Task: estimate the r2SCAN+rVV10 result for tetragonal BaWS$_4$ (#88).
Answer: in-plane (ab) hole effective mass 1.5 m_e and hole eff. mass (c direction) 2.1 m_e

Q: What does DFT-r2SCAN give for trigonal GaTiN$_2$ (#156)?
A: The cell volume per atom is 10.4 Å^3/atom.

Q: What does HISS give for a neutral In-on-Au antisite defect (In$_{Au}$) (site 2 of 2) in orthorhombic PdAu$_4$In$_2$ (#65) (calculated in a cell of 28 atoms)?
A: The DOS within ~0.4 eV of E$_F$ is 0.292 states/eV per atom.

Task: estimate the DFT-HSE06 result for a S dopant on an As site (S$_{As}$) (next to 1 Al and 3 Ga) in trigonal Ga$_2$AlN$_2$As (#156) (25% S substitution) (remark: doubtful: the cells may differ in a second way, such as a distortion that only some of them made, so their differences needn't come from the stated change).
Answer: DOS within ~0.4 eV of E$_F$ 0.090 states/eV per atom

Q: What does r2SCAN+rVV10 give for amorphous silicon germanium aluminum oxide (Si$_{0.59}$Ge$_{0.24}$Al$_{0.17}$O$_{1.915}$) (remark: a learned potential made the glass)?
A: The high-frequency dielectric constant ε$_∞$ is 2.34 and the ε(0) is 4.65.

Q: What does DFT-r2SCAN give for Sr3ScSn2O9 (P-3m1)?
A: The electric field gradient V$_{zz}$ at Sc is -0.07 ×10²¹ V/m², the scandium electric field gradient (EFG) asymmetry parameter is 0.00, the Sc quadrupolar coupling constant C$_Q$ (absolute value) is 0.348 MHz, the highest NQR transition frequency for Sc is 0.075 MHz, the electric field gradient V$_{zz}$ at Sn is 0.48 ×10²¹ V/m² and the tin electric field gradient (EFG) asymmetry parameter is 0.00.

Task: estimate the DFT-r2SCAN result for Zr3Pd2Si4 (C2/m).
Answer: C$_{46}$ -7.0 GPa

Task: estimate the DFT-HSE06 result for beta-HgS (F-43m).
Answer: heat of formation -0.25 eV/atom
In experiments on HgS (F-43m), the formation enthalpy is -54.01 kJ/mol (black, 298 K).